First-principles data

B9HgRb2Se9 (P-1)
functional: r2SCAN
density-of-states mass of conduction electrons: 0.72 mₑ
N_c at 300 K: 1.5e+19 per cm³
energy separation to the next conduction band: 0.19 eV
hole eff. mass: 2.8 mₑ
valence-band density-of-states effective mass: 4.7 mₑ
valence band effective density of states N_v at 300 K: 2.6e+20 per cm³

In2PtSr (Cmcm)
functional: r2SCAN
bulk modulus K: 60 GPa

Ba2O6VY (Fm-3m)
functional: r2SCAN
shortest V–O distance: 1.89 Å
shortest Y–O distance: 2.24 Å
shortest Ba–O distance: 2.92 Å

F6HHfTl (P1)
functional: HSE12
lowest zone-centre optic mode frequency (negative when imaginary): 30.63 cm^-1

CoAs2O6 (P-31m)
functional: PBEsol
magnetic moment per atom: 0.33 μB per atom

Hf3Ru4Ta (Im-3m), (100)-oriented surface
functional: r2SCAN
specific surface energy: 2.63 J m-2

AuIr3La6 (P21/m)
functional: r2SCAN
remark: metallic, and in good metals electrons carry most of the heat
bulk/shear modulus ratio: 3.43
speed of sound (longitudinal): 2.87 km s⁻¹
transverse sound velocity: 1.32 km s⁻¹
average speed of sound: 1.48 km s⁻¹
Debye temperature θ_D: 142 K
minimum lattice contribution to the thermal conductivity: 0.32 W/m-K

Bi3TeCl7 (P3m1)
functional: r2SCAN shifted to the HSE06 gap with spin–orbit coupling
static refractive index n(0): 2.37
high-frequency dielectric constant: 5.60
index of refraction n for 589 nm light: 2.68
static electronic birefringence: 0.108
589 nm birefringence: 0.241
direct absorption edge (α = 1 μm⁻¹): 2.52 eV

PaRbTe2 (R-3m)
functional: r2SCAN+rVV10
magnetic moment per atom: 0.00 μB per atom

IrTl2PO8 (Cmmm)
functional: LDA
remark: doubtful: the smearing may have much effect on the result
magnetic moment per atom: 0.05 μB per atom

AgB9BaO15 (R3c), at 300 kelvin
functional: r2SCAN
lattice thermal conductivity κ_L of an individual 100 nm crystallite along the a axis: 0.95 W/m-K
lattice thermal conductivity along the b axis within a single 100 nm grain: 0.95 W/m-K

GeIr2KP (I4mm)
functional: HSE06
computed band gap including spin-orbit coupling: 0.00 eV